Formula, Space group, Case, Method, Remark, Result, experiment
Ba₂MgF₆, I4/mmm, -, r2SCAN shifted to the HSE06 gap, -, refractive index at long wavelengths 1.53; electronic permittivity 2.35; refractive index at 589 nm 1.54; birefringence at long wavelengths 0.003; birefringence at 589 nm 0.003; Abbe number 97, -
AgGaTe₂, R3m, -, WC, doubtful: it includes the strain energy of another functional's geometry, formation energy -0.12 eV per atom, "AgGaTe2 (I-42d): formation enthalpy -119.6 kJ/mol (298 K, EMF)"
Y6BiP3S2, C2/m, -, r2SCAN meta-GGA, -, field gradient Vzz (Bi) 3.50 ×10²¹ V/m²; field gradient's asymmetry (Bi) 0.86; quadrupole coupling size (Bi) 35.7 MHz; highest NQR line (Bi) 5.58 MHz; field gradient Vzz (S) -0.75 ×10²¹ V/m²; field gradient's asymmetry (S) 0.17, -
ordered Ba₀.₅Ca₀.₅PdSi, P4mm, -, MACE-MPA-0 (machine-learned potential), -, formation energy -0.64 eV per atom, -
NbAu₂, Cmcm, -, r2SCAN meta-GGA, -, lattice constant a 8.587 Å; lattice constant b 5.028 Å; lattice constant c 4.822 Å; density 15.53 g/cm³; mean distance to the nearest neighbour 2.849 Å; shortest distance between two atoms 2.845 Å, -
Hf₂ZrPd₄Sb₄, Pm, -, r2SCAN meta-GGA, -, states at the Fermi level per eV per atom of its element (Hf 5d) 0.29; states at the Fermi level per eV per atom of its element (Zr 4d) 0.29; states at the Fermi level per eV per atom of its element (Pd 4d) 0.080; states at the Fermi level per eV per atom of its element (Sb 5s) 0.008; states at the Fermi level per eV per atom of its element (Sb 5p) 0.092, -
TaPtSe₄, P-3m1, -, DFT-LDA, doubtful: it includes the strain energy of another functional's geometry, formation energy -0.56 eV per atom, -
CaGe(BO3)2, R-3, Be on B's site, r2SCAN with HSE06 band edges, further charges may be stable, zero phonon line (electron capture at charge 0) 4.67 eV; relaxation energy (electron capture at charge 0) 1.34 eV; mean phonon energy (electron capture at charge 0) 79 meV; lower bound on the Huang Rhys factor (electron capture at charge 0) 16.8; classical barrier to nonradiative capture (electron capture at charge 0) 2.07 eV; emission peak if radiative (electron capture at charge 0) 3.33 eV, -
DyMoO4Cl, C2/m, "N on O's site, site 8j at 0.2 0.31 0.15", r2SCAN with HSE06 band edges, 4f levels left out, transition level above valence band (0/-1) 1.54 eV; transition level below conduction band (0/-1) 2.26 eV, -
stack of two ZnPS₃ monolayers, -, -, r2SCAN+rVV10, this method failed a lab check: work of separation, work of separation 0.256 J/m², -
LuSc₃In₂N₆, P3m1, -, SOGGA, -, hole mass (harmonic mean over directions) 0.405 m_e, -
Pd₂Cu₅Al, Pbam, -, r2SCAN meta-GGA, -, shear modulus 65 GPa; Young's modulus 172 GPa, -
PdGeSeS₂, C2/m, "palladium on the germanium site, defect formation energy minimized over growth conditions", r2SCAN+rVV10 with HSE06 band edges, -, formation energy with Fermi level in mid gap 2.26 eV, -
Sr₇V₄Te₁₂O₄₁, P-1, cobalt at the tellurium position, "r2SCAN, against HSE06's band edges", -, "defect's donor level, below the conduction-band bottom 2.18 eV; defect's acceptor level, above the valence-band top 1.82 eV; defect's deepest level, from the nearer band edge 1.82 eV", -
GaAs, -, "magnesium at the gallium position, defect formation energy minimized over growth conditions", r2SCAN with HSE06 band edges, -, formation energy with Fermi level in mid gap 0.39 eV, -
HgIn, R-3m, -, r2SCAN meta-GGA, -, states at the Fermi level 0.43 per eV per atom, -
Ni, Fm-3m, -, r2SCAN meta-GGA, -, density 9.26 g/cm³; energy above competing phases 0 meV/atom; cohesive energy 4.65 eV/atom; states at Fermi level 1.18 per eV per atom, "density 8.902 g/cm³ (at STP), cohesive energy 101 kcal/mol (fcc)"
ordered NaAl₀.₅Ga₀.₅S₀.₅Se₁.₅, P1, -, r2SCAN meta-GGA, -, electron effective mass 0.27 electron masses, -
ScMgZr₂N, P4/mmm, -, r2SCAN meta-GGA, -, nearest neighbours (Sc–N) 2.24 Å; nearest neighbours (Zr–N) 2.26 Å; nearest neighbours (Mg–Zr) 3.18 Å, -
La2Ru2GaSn, Cm, -, r2SCAN meta-GGA, -, calculated band gap with spin-orbit coupling 0.00 eV, -
La₅Pt₂, C2/c, -, r2SCAN meta-GGA, -, magnetic moment 0.07 μB per atom, -
SiAs, Cmc2₁, -, r2SCAN+rVV10, -, "electrons per atom (filled shells, Si 3p) 2.6; electrons per atom (filled shells, As 4s) 1.7; band centre from the valence band top (filled shells, As 4s) -10.32 eV; electrons per atom (filled shells, As 4p) 3.5; band centre from the valence band top (filled shells, As 4p) -2.98 eV", -
MoN, P6₃/mmc, isolated Sn solute atom, r2SCAN meta-GGA, it replaces Mo; with a chemical potential of 0.0 eV for the replaced atom, heat of solution from its element 3.80 eV, -
Bi₂GeSe₄, R3m, -, r2SCAN+rVV10, -, formation energy -0.34 eV per atom, -
YSc₆Zr, P-6m2, -, r2SCAN meta-GGA, -, mean Bader charge (Y) -0.16 e; mean Bader charge (Sc) 0.59 e; mean Bader charge (Zr) -3.12 e, -
Ti₄CN₃, Pm-3m, -, r2SCAN meta-GGA, -, rms displacement along one axis at 0 K (Ti) 0.038 Å; rms displacement along one axis at 0 K (C) 0.049 Å; rms displacement along one axis at 0 K (N) 0.049 Å, -
Nd₂O₂Te, I4/mmm, free holes, HSE06 hybrid DFT, -, Seebeck coefficient at 900 K (doping 1e+18 per cm³) 747 μV/K; Seebeck coefficient at 900 K (doping 1e+19 per cm³) 549 μV/K; Seebeck coefficient at 900 K (doping 1e+20 per cm³) 351 μV/K; Seebeck coefficient at 900 K (doping 1e+21 per cm³) 161 μV/K, -
Cs2UTa3O12, R-3m, -, r2SCAN meta-GGA, -, states at Fermi level with spin-orbit coupling 0.43 per eV per atom, -
aragonite-type PrBO₃, -, "native praseodymium interstitial, defect formation energy minimized over growth conditions", r2SCAN with HSE06 band edges, -, formation energy with Fermi level at valence band top (charge -3) 24.66 eV, -
Sr₅Ag, P4/mmm, -, r2SCAN meta-GGA, -, bulk modulus 16 GPa, -
CdS, R3m, -, r2SCAN and r2SCAN+rVV10, -, largest Pockels coefficient 3.22 pm/V; largest n3r 41.0 pm/V; largest n3r over the permittivity along the field 4.55 pm/V, -
CsLiThTe₃, Cmcm, -, r2SCAN+rVV10, -, "electrons per atom (filled shells, Cs 5p) 6.0; band centre from the valence band top (filled shells, Cs 5p) -7.84 eV; electrons per atom (filled shells, Th 6d) 2.4; electrons per atom (filled shells, Th 5f) 0.6; band centre from the valence band top (filled shells, Th 5f) -0.62 eV; electrons per atom (filled shells, Te 5s) 1.7", -